First-principles data

* Cd3Sn3WO12 in R3, neutral O vacancy (site 1 of 4), 38-atom cell: DD-PBE0 calculated largest Eg near the Fermi energy 2.840 eV, calculated energy separation between the highest filled and lowest empty states 2.840 eV
* Sc4SnPTe2 in P2/m: DFT (PBEsol) mean atomic volume 23 Å³ per atom
* HgIn2GeAs4 in I-42m, temperature: 300, grain: 20, mass of: Hg, mass: 112.4: Boltzmann equation in r2SCAN+rVV10, with Hg's mass set to 112.4 mean relative phonon linewidth at 300 K (BTE, r2SCAN, one element's mass changed) 1.87 %, coherence fraction κC/(κP + κC) at 300 K from r2SCAN BTE calculations with one element's mass modified 2.18 %, four-phonon scattering fraction for heat-carrying modes at 300 K from the Boltzmann transport equation with r2SCAN and an altered atomic mass for one element 25.4 %, phonon mean free path at 50% cumulative lattice thermal conductivity at 300 K (BTE, r2SCAN, one element's mass changed) 117.9 nm
* C17H16O4 in P1: r2SCAN+rVV10 effective hole mass parallel to a 1.9 mₑ, hole effective mass at 7° from the c* axis 24 mₑ
* Ti2MnPt3 in P4/mmm: r2SCAN + SOC spin magnetisation 0.17 T
* mcconnellite (cuprous chromite), for T = 600 K: r2SCAN+U phononic part of the thermal conductivity 26 W/mK, lattice thermal conductivity κ_pure of isotopically pure material 26 W/mK, lattice thermal conductivity κL for 100 nm grains 16 W/mK, lattice component of thermal diffusivity 7.4 mm²/s, volumetric specific heat at constant volume 3.50 MJ/(m³ K), heat-capacity-weighted anharmonic phonon linewidth as a percentage of frequency 2.6
* Pd6Te in R-3m: r2SCAN meta-GGA mean Pd Bader volume 15.5 Å³, mean Te Bader volume 18.0 Å³
* RbCuGaF6 in C2: r2SCAN meta-GGA average self-force constant of Rb 38 N/m, average self-force constant of Cu 231 N/m, average self-force constant of Ga 367 N/m, average self-force constant of F 125 N/m
* TlSrLaCuO5 in P4mm: r2SCAN meta-GGA Néel point 249 K, TMF 428 K, Weiss temperature -270 K, energy width of the spin-wave spectrum 506 meV, maximum spin wave speed c_max 160 km s⁻¹, slowest spin-wave velocity vsw 34 km s⁻¹
* Ga7BN8 in Cm, C atom occupying a N lattice site (C_N), 4b site (0.08, 0.28, 0.53): HSE06 hybrid DFT zero-phonon transition energy for electron capture by the q = 0 defect 2.33 eV, Franck–Condon relaxation energy on electron trapping by the 0 charge state 0.67 eV, ⟨ħω⟩ (e⁻ capture, initial q = 0) 70 meV, Huang–Rhys factor S (lower bound, electron capture, q = 0) 9.6, classical barrier for nonradiative electron capture in the 0 charge state 1.02 eV, photoluminescence peak energy for radiative recombination of a conduction-band electron with the defect in charge state 0 1.66 eV
* La6SbAs5 in C2/m: HSE06 hybrid DFT calculated band gap 0.0 eV
* InNbO4 in P2/c: r2SCANh, of the electrons alone, at long wavelengths birefringence Δn 0.101, optical index n 2.140
* PbCeAg2Br8 in P-1: r2SCAN+rVV10 conduction-band density-of-states effective mass 32 mₑ, electron effective density of states (Nc) at 300 K 4.6e+21 cm⁻³, gap to the next-higher conduction band 0.10 eV, hole effective mass mp* 2.3 mₑ, valence-band density-of-states effective mass 5.0 mₑ, VB effective density of states at 300 K 2.8e+20 cm⁻³
* InCrSe3 in Pnma, for T = 600 K: r2SCAN+rVV10 median speed of heat-carrying phonons along the lowest-κ direction 1.3 km s⁻¹, median phonon scattering time for heat-carrying modes in the direction of poorest heat conduction 37 ps
* Lu2Mg3O6 in Fddd: r2SCAN meta-GGA D_calc 6.64 g/cm³, decomposition energy ΔEd (compound minus competing phases) 134 meV atom⁻¹, cohesive energy 6.05 eV per atom
* cubic C (100)/orthorhombic SrZrO3 (101) junction, fit 2: r2SCAN+rVV10 work of separation 1.72 J/m², shortest nearest-neighbour distance across the interface 1.26 Å, dipole potential step across the interface 2.15 eV
* Ca2Pd3Zn in R-3m, (02-21) face: r2SCAN meta-GGA surface energy σ 1.1 J/m²
* NaRhUSe3 in Cmcm: r2SCAN meta-GGA mean atomic volume 24 Å³ per atom
* CuZrNS in R-3m: r2SCAN meta-GGA principal EFG component Vzz at the S site 4.03 ×10²¹ V/m², S-site field-gradient asymmetry parameter 0.00, unsigned quadrupole coupling constant (QCC) of S 6.76 MHz, highest nuclear quadrupole resonance frequency of sulfur 3.38 MHz
* tetragonal Th2N2Te (101)/monoclinic V2O5 (001) junction: r2SCAN+rVV10 work of separation 0.94 J/m², shortest nearest-neighbour distance across the interface 2.44 Å, dipole potential step across the interface -3.74 eV
* BaAuSi in P2_13: r2SCAN meta-GGA interband ε2 at 0.5 eV 51, interband ε2 at 0.75 eV 39, interband ε2 at 1 eV 13, interband ε2 at 1.25 eV 13, interband ε2 at 1.5 eV 16, interband ε2 at 2 eV 14
* bismuth sulfide in R-3c, holes: r2SCAN + SOC (remark: The undoped crystal's own electrons and holes change the coefficient by 10 μV/K or more up to 10¹⁸ per cm³ at 600 K and up to 10¹⁹ at 900 K, and the second set's often at heavier doping and lower temperature too. Those values hang on the gap, and on giving electrons and holes the same relaxation time. r2SCAN usually makes a gap too narrow. HSE06 gives these bands a gap of 0.86 eV) maximum power factor divided by relaxation time at 300 K 5.1 ×10¹⁰ W/(m K² s), maximum power factor divided by relaxation time at 600 K 11 ×10¹⁰ W/(m K² s), maximum power factor divided by relaxation time at 900 K 18 ×10¹⁰ W/(m K² s)
* ErFe2Ge2C in P4/mmm: r2SCAN meta-GGA mean atomic volume 14 Å³ per atom
* K6Na3GaSb4 in P63/mmc, Ga on Na's site: r2SCAN+rVV10 with HSE06 band edges (remark: further charges may be stable) PL band width W(300 K) for electron capture by the +1 state 0.33 eV
* Bi3PTe6 in R3m: SCAN+rVV10 (remark: doubtful: it includes the strain energy of another functional's geometry) ΔHf 0.0 eV per atom
* Mo2Rh3Co3 in P-6m2: r2SCAN+rVV10 density of states within about 0.4 eV of the Fermi energy 0.667 states/eV per atom, degree of spin polarisation around EF -1.02 %, maximum spin magnetic moment on a single atom 1.428 μB
* TiVRh6 in P4/mmm: r2SCAN meta-GGA Drude plasma frequency 5.66 eV, √⟨v_F²⟩ 5.41 ×10⁵ m/s, figure of merit ρ0λ 8.91 ×10⁻¹⁶ Ω m², smallest principal plasma frequency 5.20 eV, maximum plasma frequency 5.87 eV, figure of merit ρλ along the optimal transport axis 8.28 ×10⁻¹⁶ Ω m²
* CuAgTe4O10 in P-1: HSE06+D3(BJ) calculated band gap 1.5 eV
* GeSeS in I2_12_12_1: r2SCAN+rVV10 D_calc 4.03 g/cm³, decomposition energy ΔEd (compound minus competing phases) 4 meV atom⁻¹, cohesive energy 3.63 eV per atom [experimental value: GeSeS (β): density = 3.6 g/cm³ (phase obtained by shock compression)]
* FrCr5S8 in C2/m: r2SCAN meta-GGA TMF 309 K, energy width of the spin-wave spectrum 76 meV
* Ti22Ta2O49 in Pmm2: r2SCANh calculated band gap 2.3 eV
* Pt3Si on diamond(001): r2SCAN with HSE06 band edges (remark: this method failed its lab check) Schottky barrier height for electrons 4.48 eV, Schottky barrier height for holes 0.81 eV